{"compound": "AuPd₂Ca₅", "space_group": "I4/mcm", "method": "DFT-r2SCAN", "reflectance at 450 nm [%]": 49, "reflectance at 550 nm [%]": 60, "reflectance at 633 nm [%]": 64, "reflectance at 650 nm [%]": 64}
{"compound": "ZnLa₃", "space_group": "P4/mmm", "method": "DFT-r2SCAN", "reflectance at 450 nm [%]": 67, "reflectance at 550 nm [%]": 63, "reflectance at 633 nm [%]": 62, "reflectance at 650 nm [%]": 62}
{"compound": "BiIrBa₂N", "space_group": "P4/mmm", "method": "r2SCAN+rVV10", "reflectance at 450 nm [%]": 41, "reflectance at 550 nm [%]": 44, "reflectance at 633 nm [%]": 48, "reflectance at 650 nm [%]": 49}
{"compound": "La₄SbAs₂S", "space_group": "Imma", "method": "r2SCAN+rVV10", "reflectance at 450 nm [%]": 32, "reflectance at 550 nm [%]": 31, "reflectance at 633 nm [%]": 32, "reflectance at 650 nm [%]": 32}
{"compound": "Au₄CuTa", "space_group": "P4/mmm", "method": "DFT-r2SCAN", "reflectance at 450 nm [%]": 47, "reflectance at 550 nm [%]": 62, "reflectance at 633 nm [%]": 69, "reflectance at 650 nm [%]": 70}
{"compound": "AlNbNi₂", "space_group": "P6₃/mmc", "method": "DFT-r2SCAN", "reflectance at 450 nm [%]": 54, "reflectance at 550 nm [%]": 60, "reflectance at 633 nm [%]": 58, "reflectance at 650 nm [%]": 57}
{"compound": "Mg8Rh2Pd", "space_group": "C2/m", "method": "DFT-r2SCAN", "reflectance at 450 nm [%]": 55, "reflectance at 550 nm [%]": 54, "reflectance at 633 nm [%]": 57, "reflectance at 650 nm [%]": 58}
{"compound": "Ir₄RhV", "space_group": "Cmmm", "method": "DFT-r2SCAN", "reflectance at 450 nm [%]": 73, "reflectance at 550 nm [%]": 71, "reflectance at 633 nm [%]": 72, "reflectance at 650 nm [%]": 72}
{"compound": "In₄AgCu", "space_group": "I4/mcm", "method": "DFT-r2SCAN", "reflectance at 450 nm [%]": 80, "reflectance at 550 nm [%]": 81, "reflectance at 633 nm [%]": 80, "reflectance at 650 nm [%]": 79}
{"compound": "Al₂La₈Ge", "space_group": "C2/m", "method": "DFT-r2SCAN", "reflectance at 450 nm [%]": 61, "reflectance at 550 nm [%]": 63, "reflectance at 633 nm [%]": 63, "reflectance at 650 nm [%]": 63}
{"compound": "Fe₇Cr", "space_group": "Fm-3m", "method": "DFT-r2SCAN", "reflectance at 450 nm [%]": 55, "reflectance at 550 nm [%]": 59, "reflectance at 633 nm [%]": 59, "reflectance at 650 nm [%]": 60}
{"compound": "Ag₅SeO₄F₂", "space_group": "Amm2", "method": "DFT-r2SCAN", "reflectance at 450 nm [%]": 9, "reflectance at 550 nm [%]": 6, "reflectance at 633 nm [%]": 5, "reflectance at 650 nm [%]": 5}
{"compound": "Y₆C₂OS₃", "space_group": "C2/m", "method": "DFT-r2SCAN", "reflectance at 450 nm [%]": 25, "reflectance at 550 nm [%]": 24, "reflectance at 633 nm [%]": 17, "reflectance at 650 nm [%]": 14}
{"compound": "AgPd₂Sc₃", "space_group": "P4/mmm", "method": "DFT-r2SCAN", "reflectance at 450 nm [%]": 23, "reflectance at 550 nm [%]": 39, "reflectance at 633 nm [%]": 56, "reflectance at 650 nm [%]": 59}
{"compound": "Ti3Ru4Ga", "space_group": "Pmmm", "method": "DFT-r2SCAN", "reflectance at 450 nm [%]": 59, "reflectance at 550 nm [%]": 58, "reflectance at 633 nm [%]": 57, "reflectance at 650 nm [%]": 57}
{"compound": "AgRh₂Mg₈", "space_group": "Cmmm", "method": "DFT-r2SCAN", "reflectance at 450 nm [%]": 58, "reflectance at 550 nm [%]": 57, "reflectance at 633 nm [%]": 59, "reflectance at 650 nm [%]": 59}